First-principles data

Within r²SCAN+rVV10, C10H9CuN2O8 (P-1) is found to have a C 2p orbital occupancy per atom of 2.2, an occupied C 2p band center relative to the valence band maximum of -6.82 eV, an O 2p orbital occupancy per atom of 4.6 and an occupied O 2p band center relative to the valence band maximum of -5.66 eV.

Within PBEsol, rhombohedral Pb4GeS2Se3 (#166) (ε_biax = -1% in the (11-20) plane) is found to have an energy difference ΔE with respect to the unstrained lattice of 1.850 meV per atom and a mean in-plane normal stress in the tension-positive convention of -1.162 GPa.

hexagonal CuCNSe (#186) was studied in SevenNet-0 (machine-learned potential), where its V/N equals 19.8 A^3/atom.

monoclinic C7H6ClN5Zn (#9) was studied in r²SCAN+rVV10, where its ratio of bulk to shear moduli (K/G) equals 3.10, its longitudinal speed of sound equals 3.65 km/s, its shear sound velocity equals 1.73 km/s, its mean sound velocity v_m equals 1.95 km/s, its characteristic Debye temperature Θ equals 257 K and its theoretical minimum κ_L equals 0.78 W m-1 K-1.

Within r2SCAN, amorphous zirconia covered by Ru3Be (remark: a learned potential made the glass; this method failed a lab check: effective work function on HfO₂) is found to have an effective gate work function φ_m,eff of 4.363 eV.

Within r2SCAN, rhombohedral MnCo2Al4 (#166) is found to have a V/N of 13.2 A^3/atom.

trigonal Hf2ZrC3 (#164) was studied in r2SCAN, where its first-neighbor distance r(Hf–C) equals 2.32 Å and its first-neighbor distance r(Zr–C) equals 2.35 Å.

hexagonal TmMn2 (#194) was studied in r2SCAN, where its worst-axis ρ_0λ equals 57.0 ×10⁻¹⁶ Ω m².

hexagonal Gd2O2S was studied in PBEsol+SOC, where its net magnetization equals 2.78 μB per atom.

Within r2SCAN, monoclinic Li2CrS3 (#15) is found to have an average Li Bader charge of 0.90 e, an average Cr Bader charge of 1.44 e and an average S Bader charge of -1.08 e.

Within DD-RSH-CAM, a sulfur monovacancy (V_{S}) in stannite Cu2ZnGeS4 is found to have a (0/2-) thermodynamic transition level above the valence band edge of 2.07 eV and a (0/2-) thermodynamic transition level below the conduction band edge of 0.07 eV.

Within r2SCAN, rhombohedral K3MnCrO8 (#160) is found to have a root-mean-square displacement of potassium along the c axis at 298 K of 0.125 Å, a K RMS displacement ⊥ c at 298 K of 0.167 Å, a root-mean-square displacement of manganese along the c axis at 298 K of 0.108 Å, a Mn RMS displacement ⊥ c at 298 K of 0.129 Å, a root-mean-square displacement of chromium along the c axis at 298 K of 0.107 Å and a Cr RMS displacement ⊥ c at 298 K of 0.112 Å.

the tetragonal Ag2CdSnTe4(001) surface (#121) (top layer a half-occupied layer of Ag, then 2 Te, from the bulk band edges) was studied in HSE06, where its surface electron affinity equals 4.50 eV.

cubic As4O6 (#227) was studied in HSE06, where its formation energy per atom equals -1.21 eV atom⁻¹. Measurements on it find a formation enthalpy of -656.8 kJ/mol for As2O3 (arsenolite, 298 K).

Within r²SCAN+rVV10, monoclinic LaCuSe2 (#14) is found to have an average volume of lanthanum atoms by Bader partitioning of 21.9 Å³, an average volume of copper atoms by Bader partitioning of 14.3 Å³ and an average volume of selenium atoms by Bader partitioning of 28.8 Å³.

hexagonal Hf2ScN (#194) (+2.4% [11-20] uniaxial strain) was studied in r2SCAN, where its unit-cell edge length c equals 15.61 Å, its mass per unit volume equals 9.642 g/cc, its average nearest-neighbor distance equals 2.487 Å, its largest Sc–ligand distance in the first coordination shell equals 3.306 Å and its average Poisson strain equals -0.518 %.

cubic CdO (#223) was studied in r2SCAN, where its n-type DOS effective mass equals 0.15 m_e, its electron effective density of states (Nc) at room temperature equals 1.5e+18 cm^-3, its splitting between the lowest and second-lowest conduction bands equals 4.56 eV, its m_h* equals 1.8 m_e, its effective hole mass for density of states calculations equals 4.4 m_e and its hole effective density of states (Nv) at room temperature equals 2.3e+20 cm^-3.

monoclinic Pd8ZnAl2 (#12) was studied in r2SCAN, where its Im ε_inter at ħω = 0.5 eV equals 60, its Im ε_inter at ħω = 0.75 eV equals 33, its Im ε_inter at ħω = 1 eV equals 30, its Im ε_inter at ħω = 1.25 eV equals 29, its Im ε_inter at ħω = 1.5 eV equals 23 and its Im ε_inter at ħω = 2 eV equals 17.

Within r2SCAN, a 4H-SiC channel with an amorphous Si0.9B0.1O0.43N1.01 dielectric (remark: a learned potential made the glass) is found to have an insulator density of 2.584 g/cc and an insulator ε_∞ of 3.271.

Within r2SCAN, tetragonal Ba2MgAu3Sn4 (#115) is found to have an unsigned quadrupole coupling constant (QCC) of Mg of 4.62 MHz and a highest Mg NQR frequency of 1.39 MHz.

Within r2SCAN, Rh2NbIn (I4/mmm) is found to have an unscreened Drude plasma energy of 3.16 eV, an unscreened plasma energy (minimum over polarisation directions) of 2.39 eV, a lowest-energy plasmon of 13.08 eV, a solar-weighted absorptance of an optically thick sample of 45 %, a visible light transmittance of a 10 nm film of 15 % and a spectral width of the hyperbolic regime of 0.00 eV.

A nitrogen-for-carbon substitution (N_{C}) (next to 3 Hf and 3 Ta) in rhombohedral V2HfTa2C5 (#160) (1/20 substitution) was studied in HISS, where its density of states within about 0.4 eV of the Fermi energy equals 0.224 states/eV per atom.

trigonal InGaAlP3 (#156) was studied in GFN1-xTB (tight binding), where its frequency of the lowest Γ-point optical mode (negative values denote imaginary frequencies) equals 50.22 cm⁻¹.

Within PBEsol, tetragonal PbTiO3 is found to have a frequency of the lowest Γ-point optical mode (negative values denote imaginary frequencies) of 93.61 cm⁻¹.